Calculated properties

BaAu₃P (Cmcm, orthorhombic) by DFT-r2SCAN => worst-axis resistivity scaling figure of merit ρ0 × λ 25.6 ×10⁻¹⁶ Ω m²